DFT results

compound, symmetry, functional, result
BaSr2SnO, #123, DFT (LDA), unit cell volume (Z = 1) 136.1 Å³
WB4, #194, AM05, unit cell volume (Z = 2) 81.40 Å³